First-principles data

With GGA-PBEsol, we obtain for Ba2CaMgCd2Bi2As2 in Cm a ΔEf of -0.7 eV atom⁻¹.